Hg2NbF6 (space group P-31m, no. 162); r²SCAN+rVV10; unscreened plasma energy of free electrons: 3.09 eV; least unscreened plasma energy over polarisations: 0.10 eV; lowest plasmon: 1.73 eV; interband onset: 2.72 eV; width of clear window above plasmon: 0.99 eV; sunlight absorbed by an opaque piece: 65 %
W4Cr (space group I4/m, no. 87); r2SCAN; unscreened plasma energy of free electrons: 6.52 eV; least unscreened plasma energy over polarisations: 6.44 eV; lowest plasmon: 10.77 eV; sunlight absorbed by an opaque piece: 38 %; daylight through a 10 nm film: 16 %; width of hyperbolic range: 0.00 eV
LaYAgZn (space group F-43m, no. 216); r2SCAN; unscreened plasma energy of free electrons: 3.86 eV; lowest plasmon: 5.25 eV; plasmonic quality −ε1/ε2 at 633 nm: 0.25; sunlight absorbed by an opaque piece: 42 %; daylight through a 10 nm film: 37 %; mean interband ε2 from 800 to 2500 nm: 33
Zr4PN3 (space group P6_3/mmc, no. 194); r2SCAN; unscreened plasma energy of free electrons: 2.83 eV; least unscreened plasma energy over polarisations: 2.69 eV; lowest plasmon: 15.59 eV; plasmonic quality −ε1/ε2 at 633 nm: 0.96; sunlight absorbed by an opaque piece: 32 %; daylight through a 10 nm film: 31 %
Zr2Pd3Si4 (space group Cmce, no. 64); r2SCAN; unscreened plasma energy of free electrons: 3.05 eV; least unscreened plasma energy over polarisations: 2.37 eV; lowest plasmon: 18.41 eV; sunlight absorbed by an opaque piece: 47 %; daylight through a 10 nm film: 24 %; width of hyperbolic range: 0.00 eV
Hf2Pd2Sn (space group P4/mbm, no. 127); r2SCAN; unscreened plasma energy of free electrons: 3.88 eV; least unscreened plasma energy over polarisations: 2.68 eV; lowest plasmon: 9.16 eV; sunlight absorbed by an opaque piece: 42 %; daylight through a 10 nm film: 18 %; width of hyperbolic range: 0.10 eV
Ti2CrNi (space group Fm-3m, no. 225); r2SCAN; unscreened plasma energy of free electrons: 3.11 eV; lowest plasmon: 9.87 eV; plasmonic quality −ε1/ε2 at 633 nm: 0.07; sunlight absorbed by an opaque piece: 37 %; daylight through a 10 nm film: 18 %; mean interband ε2 from 800 to 2500 nm: 62
TiW7 (space group Im-3m, no. 229); r2SCAN; unscreened plasma energy of free electrons: 5.94 eV; lowest plasmon: 15.96 eV; plasmonic quality −ε1/ε2 at 633 nm: 0.13; sunlight absorbed by an opaque piece: 37 %; daylight through a 10 nm film: 19 %; mean interband ε2 from 800 to 2500 nm: 36
CaLaPd4Al2 (space group P-6m2, no. 187); r2SCAN; unscreened plasma energy of free electrons: 5.05 eV; least unscreened plasma energy over polarisations: 4.26 eV; lowest plasmon: 11.66 eV; plasmonic quality −ε1/ε2 at 633 nm: 0.74; sunlight absorbed by an opaque piece: 35 %; daylight through a 10 nm film: 48 %
Sc2MgZn (space group P4/mmm, no. 123); r2SCAN; unscreened plasma energy of free electrons: 3.10 eV; least unscreened plasma energy over polarisations: 3.02 eV; lowest plasmon: 12.63 eV; plasmonic quality −ε1/ε2 at 633 nm: 0.39; sunlight absorbed by an opaque piece: 42 %; daylight through a 10 nm film: 31 %
Pd3Si (space group C2/m, no. 12); r2SCAN; unscreened plasma energy of free electrons: 2.40 eV; least unscreened plasma energy over polarisations: 2.20 eV; plasmonic quality −ε1/ε2 at 633 nm: 0.21; sunlight absorbed by an opaque piece: 39 %; daylight through a 10 nm film: 21 %; width of hyperbolic range: 0.00 eV
Hf2GeSi (space group Amm2, no. 38); r2SCAN; unscreened plasma energy of free electrons: 3.50 eV; least unscreened plasma energy over polarisations: 3.31 eV; lowest plasmon: 18.91 eV; sunlight absorbed by an opaque piece: 45 %; daylight through a 10 nm film: 25 %; width of hyperbolic range: 0.00 eV